Computed values

crystal, symmetry, theory, reflectivity (450 nm) [%], reflectivity (550 nm) [%], reflectivity (633 nm) [%], reflectivity (650 nm) [%]
orthorhombic FeCo2Ni, No. 67, r2SCAN, 57, 63, 64, 64
monoclinic Sr2Pd2In, No. 15, r2SCAN, 47, 59, 61, 61
tetragonal TmCuSb2, No. 129, r2SCAN, 48, 48, 49, 49
ScMg5, Cmmm, r2SCAN, 67, 71, 70, 70
orthorhombic WMo, No. 74, r2SCAN, 55, 58, 57, 56
orthorhombic Li4AgGe, No. 63, r2SCAN, 45, 51, 56, 57
rhombohedral CaSc3Pd4, No. 166, r2SCAN, 39, 47, 59, 62
orthorhombic Zr8Ni3Au, No. 21, r2SCAN, 54, 60, 64, 65
orthorhombic Ca3Pt4Si4, No. 71, r2SCAN, 50, 58, 59, 60
orthorhombic Ag7ZnGa2Sn2, No. 65, r2SCAN, 74, 74, 76, 76
tetragonal Y5ZnTe4, No. 87, r2SCAN+rVV10, 25, 32, 34, 35
orthorhombic ZrNi2Pt, No. 63, r2SCAN, 59, 60, 60, 60
orthorhombic ScZr2Bi, No. 63, r2SCAN, 46, 48, 46, 48
orthorhombic CaAu2Ga5, No. 71, r2SCAN, 67, 69, 69, 69
BaPdIn2Si, I4mm, r2SCAN, 55, 57, 53, 53
Sr8Au3In4N5, Immm, r2SCAN, 43, 40, 44, 45
tetragonal HfZrGa6, No. 123, r2SCAN, 61, 55, 62, 64
hexagonal AcAgHg, No. 187, r2SCAN, 47, 69, 73, 73
tetragonal LuNi4P2, No. 136, r2SCAN, 41, 48, 53, 55
Ba2SrSnO, Imma, r2SCAN+rVV10, 36, 36, 37, 38
tetragonal HfTiCu2Sn4, No. 99, r2SCAN, 55, 55, 56, 56
tetragonal FeRh3Ga2, No. 123, r2SCAN, 56, 52, 48, 48
orthorhombic Li4La3Ge4, No. 71, r2SCAN, 49, 43, 43, 43
tetragonal CaMnNiAs2, No. 119, r2SCAN, 40, 37, 42, 43